{"formula": "MgCdGe2P4(001) surface", "sg": "I-4", "case": "half a layer of P termination above CdGe, from the bulk band edges", "xc": "HSE06", "surface ionization energy [eV]": 5.9}
{"formula": "Rb2UO4(001) surface", "sg": "I4/mmm", "case": "Rb termination above O, from the bulk band edges", "xc": "r2SCAN", "surface ionization energy [eV]": 3.7}
{"formula": "LiBiF4(101) surface", "sg": "I41/a", "case": "4.8 Å thick", "xc": "r2SCAN", "surface ionization energy [eV]": 7.4}
{"formula": "InTeI", "sg": "P21/c", "case": "(20-1) surface, ending in I over Te and In, from the bulk band edges", "xc": "HSE06", "surface ionization energy [eV]": 6.6}
{"formula": "Zn2ScSbO6", "sg": "R3", "case": "(11-20) surface, ending in 2 O over O, from the bulk band edges", "xc": "HSE06", "surface ionization energy [eV]": 8.3}
{"formula": "MnGeO4", "sg": "Pmn21", "case": "(010) surface", "xc": "r2SCAN", "surface ionization energy [eV]": 8.4}
{"formula": "Ag2BeSnS4", "sg": "I-4", "case": "(100) surface, ending in S over S, from the bulk band edges", "xc": "HSE06", "surface ionization energy [eV]": 7.3}
{"formula": "Sb2SiO5(100) surface", "sg": "Cmc21", "xc": "r2SCAN", "surface ionization energy [eV]": 5.8}
{"formula": "SrGe(PO4)2(100) surface", "sg": "C2/m", "case": "O termination above O and P, from the bulk band edges", "xc": "HSE06", "surface ionization energy [eV]": 10.4}
{"formula": "ZnMnS2", "sg": "P3m1", "case": "(10-10) surface, ending in ZnS over MnS, from the bulk band edges", "xc": "HSE06", "surface ionization energy [eV]": 6.8}
{"formula": "NiF3", "case": "film with its surfaces parallel to the (11-20) planes, with a thickness of about 10 Å", "xc": "HSE06", "ionization energy [eV]": 10.2}
{"formula": "BaTe", "sg": "Pm-3m", "case": "(110) surface, ending in BaTe over BaTe, from the bulk band edges", "xc": "r2SCAN+rVV10", "surface ionization energy [eV]": 3.9, "experiment": "BaTe (cubic, Fm-3m): surface ionisation energy = 4.8 eV (298 K, photoelectric threshold)"}